triclinic Cs₃B₃Se₁₀ (P1̄) | HSE06, on the structure from r2SCAN+rVV10, of the electrons alone, at long wavelengths | birefringence in HSE06 0.458 | refractive index in HSE06 2.133